First-principles data

| formula | symmetry | system | functional | remark | result | measured |
|---|---|---|---|---|---|---|
| PdMgAgF₆ | C2/c | - | r2SCAN | - | ratio of bulk modulus to shear modulus 3.04; longitudinal acoustic velocity 3.94 km/s; shear wave velocity 1.88 km/s; Debye-averaged speed of sound 2.12 km/s; Debye temperature 263 K; glass limit of κ_lat 0.74 W/mK | - |
| C₁₆H₂₈Cl₂N₄PdS₂ | P1̄ | - | r2SCAN+rVV10 shifted to the HSE06 gap | - | RI at 589 nm (vibration direction 42° from b) 1.68; principal refractive index at 589 nm (21° from a) 1.77; index of refraction at 589 nm for light polarized 32° from the c-axis 1.78 | - |
| ZnCuF₄ (110) | C2/c | F-terminated, with a half layer of Cu and F beneath | r2SCAN | - | specific surface energy 0.54 J m-2 | - |
| WTl₃F₇ | R3m | - | r2SCAN+U | - | ΔE_hull 0.0 meV atom⁻¹; ρ 7.56 g/cc | - |
| Sn₂Ti₆Si | P6̄2m | - | r2SCAN | - | real part ε1 of the complex permittivity for 633 nm light -0.45; imaginary permittivity ε″ at 633 nm 13 | - |
| Zn₃Cd₃Se₅Te | P3m1 | (0001) plane strained biaxially by +1.6%, remaining dimensions unchanged | PBEsol | - | computed bandgap energy 0.33 eV | - |
| TiTl₂Br₅Cl | I4mm | - | r2SCAN+rVV10 shifted to the HSE06 gap | - | computed E_onset − Eg 0.14 eV; direct optical absorption onset E_onset at 10 μm⁻¹ 3.02 eV; α_dir(589 nm) 0.00 per μm; ideal solar conversion efficiency of a 0.5 micron thick PV cell without phonon-assisted absorption 10.3 % | - |
| rock-salt TmTe | Fm-3m | 4f electrons in the valence | PBE0 | - | stiffness matrix element C33 93.3 GPa; stiffness matrix element C44 19.6 GPa; stiffness matrix element C66 19.6 GPa | C44 = 18.6 GPa |
| Al₄CoZnO₈ | F4̄3m | at 300 kelvin | r2SCAN+U | - | frequency at 50% cumulative lattice thermal conductivity for 100 nm grains 134 1/cm; frequency at 90% cumulative lattice thermal conductivity for 100 nm grains 373 1/cm | - |
| Sn₂AgLa₂ | P4/mbm | - | r2SCAN | - | real part ε1 of the complex permittivity for 633 nm light 4.9; imaginary permittivity ε″ at 633 nm 18 | - |
| BiIn₃Pd₄Sr₂ | P4̄m2 | - | r2SCAN | - | ρ 7.97 g/cc | - |
| ordered HfPdAgIn₀.₅Al₀.₅ | P4̄m2 | - | r2SCAN | metallic, and in good metals electrons carry most of the heat | ratio of bulk modulus to shear modulus 4.27; longitudinal acoustic velocity 4.16 km/s; shear wave velocity 1.76 km/s; Debye-averaged speed of sound 1.98 km/s; Debye temperature 227 K; glass limit of κ_lat 0.63 W/mK | - |
| FePd8Zn2 | Immm | - | r2SCAN | - | unscreened plasma frequency 3.82 eV; RMS Fermi velocity 4.02 ×10⁵ m/s; product of resistivity and mean free path 15.9 ×10⁻¹⁶ Ω m²; minimum plasma frequency 3.65 eV; maximum plasma energy ħω_p 4.07 eV; product of bulk resistivity and mean free path (ρ0λ) along the optimal axis 14.5 ×10⁻¹⁶ Ω m² | - |
| Cu₃Ag₃P₂S₈ | P1 | - | r2SCAN | - | Frohlich mass (hole) 0.88 m₀; electron effective mass in the Fröhlich model 0.25 m₀ | - |
| PuCoAl | Amm2 | - | r2SCAN | - | per-atom electron population of the occupied Pu(6d) states 2.8; occupied Pu 6d band centre relative to EF -2.63 eV; per-atom electron population of the occupied Pu(5f) states 5.3; occupied Pu 5f band centre relative to EF -1.30 eV; per-atom electron population of the occupied Co(3d) states 7.8; occupied Co 3d band centre relative to EF -1.96 eV | - |
| ZnCu₃Ba₄ | Pmm2 | - | r2SCAN | - | 5d-projected local density of states at the Fermi level per eV per barium atom 0.92; 3d-projected local density of states at the Fermi level per eV per copper atom 0.047; 3d-projected local density of states at the Fermi level per eV per zinc atom 0.006 | - |
| SrPS₄ | P1̄ | free carriers (electrons) | HSE06 + SOC | - | maximum PF/τ at 300 K 14 ×10¹⁰ W/(m K² s); maximum PF/τ at 600 K 19 ×10¹⁰ W/(m K² s); maximum PF/τ at 900 K 20 ×10¹⁰ W/(m K² s) | - |
| Ba8Au3Zn | R-3m | - | r2SCAN+rVV10 | - | unscreened plasma frequency 2.44 eV; RMS Fermi velocity 3.35 ×10⁵ m/s; product of resistivity and mean free path 29.3 ×10⁻¹⁶ Ω m²; minimum plasma frequency 2.29 eV; maximum plasma energy ħω_p 2.51 eV; product of bulk resistivity and mean free path (ρ0λ) along the optimal axis 27.2 ×10⁻¹⁶ Ω m² | - |
| Cu2CdGeSe2S2 | Fmm2 | Sb on Ge's site | r2SCAN with HSE06 band edges | - | ZPL (h⁺ capture at q = 0) 0.82 eV; Franck–Condon shift for hole capture at charge 0 0.23 eV; average vibrational quantum for hole capture by a center of charge 0 25 meV; Huang–Rhys factor (lower bound) for hole capture in the 0 charge state 9.3; ΔEb (classical, nonradiative hole capture, q = 0) 0.38 eV; emission peak energy for radiative hole capture in charge state 0 0.59 eV | - |
| NaAuF₄ (sodium tetrafluoroaurate) | I4/mcm | - | r2SCAN | - | shear modulus G 20.3 GPa; E 51.9 GPa; ν 0.28; ρ 5.97 g/cc; bulk modulus −V(∂P/∂V) 39.1 GPa; universal elastic anisotropy (AU) 0.35 | density = 5.88 g/cm³ (KBrF4 type, powder, X-ray density) |
| GaCa₃N₃ | C2/m | - | r2SCAN | - | ΔHf -0.91 eV/atom | - |
| hexagonal lanthanum oxide | - | defect pair of Hf at the La position and a H interstitial defect | r2SCAN | - | metastable trap level Et − Ev (+/0) 1.40 eV | - |
| NiTi6N7 | R-3 | - | r2SCAN | - | ΔHf -1.64 eV/atom | - |
| Mg₂SeI₂ | P3̄m1 | isolated sheet, 1L | HSE06+D3 | - | computed bandgap energy 3.52 eV | - |
| ZrNbAl2 | Pnma | - | r2SCAN | - | per-atom electron population of the occupied Zr(4d) states 3.1; occupied Zr 4d band centre relative to EF -1.64 eV; per-atom electron population of the occupied Nb(4d) states 4.3; occupied Nb 4d band centre relative to EF -1.49 eV; per-atom electron population of the occupied Al(3p) states 2.2; occupied Al 3p band centre relative to EF -2.72 eV | - |
| BiAl₂As | I4̄2d | - | r2SCAN+rVV10 shifted to the HSE06 gap | - | computed E_onset − Eg 0.16 eV; direct optical absorption onset E_onset at 10 μm⁻¹ 2.48 eV; α_dir(589 nm) 3.7 per μm; ideal solar conversion efficiency of a 0.5 micron thick PV cell without phonon-assisted absorption 27.4 % | - |
| ThWO4(TeO3) | P21/c | - | r2SCAN | - | VB1–VB2 splitting 0.19 eV | - |
| La3Cu4As4O2 | I4/mmm | (105) surface | r2SCAN | - | WF 3.51 eV | - |
| ZnCaSrSbP | Cmc2₁ | - | r2SCAN + SOC | The undoped crystal's own electrons and holes change the coefficient by 10 μV/K or more up to 10¹⁸ per cm³ at 600 K and up to 10¹⁹ at 900 K, and the second set's often at heavier doping and lower temperature too. Those values hang on the gap, and on giving electrons and holes the same relaxation time. r2SCAN usually makes a gap too narrow. HSE06 gives these bands a gap of 0.61 eV | undoped conductivity σ along lattice vector a divided by scattering time τ at 300 K 0.0060 ×10¹⁸ per Ω m s; undoped conductivity σ along lattice vector a divided by scattering time τ at 600 K 0.37 ×10¹⁸ per Ω m s; undoped conductivity σ along lattice vector a divided by scattering time τ at 900 K 1.8 ×10¹⁸ per Ω m s; σb/τ (undoped, 300 K) 0.0012 ×10¹⁸ per Ω m s; σb/τ (undoped, 600 K) 0.071 ×10¹⁸ per Ω m s; σb/τ (undoped, 900 K) 0.32 ×10¹⁸ per Ω m s | - |
| BiCu | Pmma | - | r2SCAN+rVV10 | - | shear modulus G 14.7 GPa; E 40.0 GPa; ν 0.36; ρ 10.4 g/cc; bulk modulus −V(∂P/∂V) 41.6 GPa; universal elastic anisotropy (AU) 11 | - |
| HfTi3Ge2 | I4mm | - | HSE06 | without LO-TO splitting | highest phonon wavenumber at q = 0 (without LO–TO splitting) 350 1/cm | - |
| Sn(IO₃)₄ (tin(IV) iodate) | P1̄ | interstitial Sn | r2SCAN+rVV10 with HSE06 band edges | further charges may be stable | emission bandwidth at 300 K for electron capture by a center of charge +4 0.45 eV | - |